r²SCAN predicts that CsRb2YF6 (space group C2/m) has an electric field gradient Vzz at Cs of -7.83 ×10²¹ V/m², a η of the EFG at Cs of 0.05, a modulus of the cesium nuclear quadrupole coupling e²Qq/h of 0.649 MHz, a highest Cs NQR frequency of 0.139 MHz, an electric field gradient Vzz at Rb of -3.76 ×10²¹ V/m² and a η of the EFG at Rb of 0.86.
r2SCAN+SOC predicts that a LaRu2Si2N(100) slab (space group No. 139) (t_film = 6.1 Å) has an electronic DOS in a window of about ±0.2 eV centered on the Fermi energy of 0.431 states/eV per atom.